First-principles data

SrNi (space group P63/mmc) was studied in PBEsol, where its unit-cell volume equals 96.06 Å³, its number of atoms in the cell equals 4 and its volume per atom equals 24.02 Å³.